According to HSE06+D3, Pb2CdI6 in P-31m has a conventional cell volume of 379.1 Å³ and a number of atoms in the cell of 9.

According to r2SCAN+rVV10, hafnium molybdenum telluride (Hf$_2$MoTe$_2$) in I4/mmm has a cell volume (10 atoms) of 232.9 Å³ and a volume per atom of 23.29 Å³.

According to PBE, SrBe2N2 in I4/mcm has a unit cell volume (20 atoms) of 240.8 Å³.

According to r²SCAN, MnSb (manganese antimonide) in F$\bar{4}$3m has a unit cell volume (8 atoms) of 238.6 Å³.